First-principles data

Crystal  Symmetry  Theory  Unit-cell volume [Å³]  Number of formula units Z
monoclinic CuSiW  #12  r2SCAN meta-GGA  2056  52